First-principles data

crystal, space group, system, theory, remark, result, observed
Ag1 Al4, Immm, -, r²SCAN, -, electronic density of states at the Fermi level N(E_F) 0.34 per eV per atom, -
Ag4 Pd1 Y1, F-43m, -, MACE-MPA-0 (machine-learned potential), -, formation energy -0.22 eV per atom, -
Ca2LaRh, Pnma, -, r²SCAN, -, real part of the dielectric function at 633 nm -4.1; absorptive part ε_2 of the complex permittivity for 633 nm light 14, -
V2(HPO4)3(PO4), P1, -, r²SCAN+U, -, hole effective mass at 7° from [1−11] 6.1 m_e; hole effective mass m_h* at 28° from [100] 14 m_e; hole effective mass at 12° from [111] 40 m_e, -
Co2 Ga1 Sr1, P6_3/mmc, -, r²SCAN, -, d ln M/d ln V 0.70; bulk modulus B 68.9 GPa, -
Ca8 Sb5 Te1, I-4, -, r²SCAN+rVV10, -, elastic constant C11 85.4 GPa; elastic constant C12 22.5 GPa; elastic constant C13 21.6 GPa; elastic constant C33 84.6 GPa; elastic constant C44 18.9 GPa; elastic constant C66 20.5 GPa, -
"largely disordered Zr3Cu on a zirconia substrate, with 2 O/nm² at the interface", -, -, r²SCAN, a learned potential made the glass, work function of the separated electrode 3.658 eV; unrelaxed interfacial separation energy per unit area 4.319 J/m², -
InSbS3(001)/AgCu2PS4(010) heterojunction, -, -, r²SCAN+rVV10 with HSE06 band edges, -, ΔE_v (film relative to the substrate) -0.507 eV; ΔE_c (film relative to the substrate) -0.849 eV, -
glassy Si64C29O7 (ρ = 2.610 g/cm³), -, -, r²SCAN+rVV10, a learned potential made the glass; this method failed its lab check; its conductivities tend to be low, vibrational thermal conductivity at 100 K in the Allen–Feldman model 0.428 W/m-K; vibrational thermal conductivity at 150 K in the Allen–Feldman model 0.624 W/m-K; vibrational thermal conductivity at 200 K in the Allen–Feldman model 0.750 W/m-K; vibrational thermal conductivity at 250 K in the Allen–Feldman model 0.832 W/m-K; vibrational thermal conductivity at 400 K in the Allen–Feldman model 0.949 W/m-K; vibrational thermal conductivity at 500 K in the Allen–Feldman model 0.983 W/m-K, -
R-3m Bi4Te3(10-14) on R-3m Ca2AsI(0001), -, -, r²SCAN+rVV10, -, W_sep 0.31 J/m²; closest atomic contact across the interface 3.17 angstrom; interfacial dipole energy -0.37 eV, -
ordered Ta0.5Nb1.5Ru, Cmmm, -, r²SCAN, -, "plasma frequency ω_p 4.32 eV; Fermi velocity v_F (rms) 5.22 ×10⁵ m/s; ρ_0 × λ 15.0 ×10⁻¹⁶ Ω m²; ħω_p,min 3.89 eV; largest principal value of ω_p 4.60 eV; ρ_0λ along the best axis 12.7 ×10⁻¹⁶ Ω m²", -
copper diselenide (001) grown on copper selenophosphate (110), -, -, r²SCAN+rVV10, this method failed a lab check: work of separation, W_sep 0.549 J/m², -
WN, Pm-3m, -, r²SCAN+SOC, -, formation energy -0.46 eV per atom, "WN (δ, WC-type, P-6m2): formation enthalpy = -24.5 kJ/mol (298 K)"
C17H12O4, P-1, -, HSE06, -, calculated band gap E_g 3.47 eV, -
Zr3NiPd2Zn3, P-62m, -, r²SCAN, -, V_zz(Zn) -0.41 ×10²¹ V/m²; (V_xx − V_yy)/V_zz at the Zn site 0.24; abs(C_Q) for Zn 1.20 MHz; Zn NQR frequency ν_NQR (highest line) 0.355 MHz, -
Co2 Cu1 O8 P2, P-1, T = 600 K, r²SCAN+U, -, "phonon thermal conductivity along the a axis 5.2 W/m-K; κ_L along b 4.7 W/m-K; κ_L,c 4.0 W/m-K", -